First-principles data

formula	space group	functional	result
Ca2MgIrO6	P21/c	r²SCAN	E above hull 0.0 meV per atom; crystal binding energy relative to isolated atoms 5.32 eV/atom; theoretical density 5.69 g/cm3; E_form (SOC) -2.326 eV/atom
ordered Cs0.375Rb0.5Na0.125I	R-3m	r²SCAN+rVV10	E above hull 43 meV per atom; crystal binding energy relative to isolated atoms 2.82 eV/atom; theoretical density 3.70 g/cm3; E_form (SOC) -1.659 eV/atom
Np(P2S6)2	I41/a	r²SCAN	E above hull 0.0 meV per atom; crystal binding energy relative to isolated atoms 3.70 eV/atom; theoretical density 2.90 g/cm3; E_form (SOC) -0.533 eV/atom
KSeBr3	P21/m	r²SCAN+rVV10	E above hull 70 meV per atom; crystal binding energy relative to isolated atoms 2.46 eV/atom; theoretical density 3.75 g/cm3